Crystal, Symmetry, Theory, Remark, Result
vacancy-ordered double perovskite Rb2HfBr6, -, r2SCAN+rVV10, -, mean effective mass m* of the heavier charge carrier 1.64 mₑ; average effective mass m* of the heavier charge carrier relative to that of the lighter one 1.11
tetragonal F2 Fe1 I2 Zn1, I4122, r2SCAN+U, -, formation enthalpy -1.46 eV atom⁻¹
KAuSnS4, P-1, "r2SCAN+rVV10 with independent particles and HSE06's gap, where absorption reaches 1 per μm", "by direct transitions alone, 0.45 eV above the indirect gap", absorption onset (α = 1 μm⁻¹) 2.70 eV
LaH2Se2Cl, P21/m, r²SCAN, -, magnetization M 0.00 μB/atom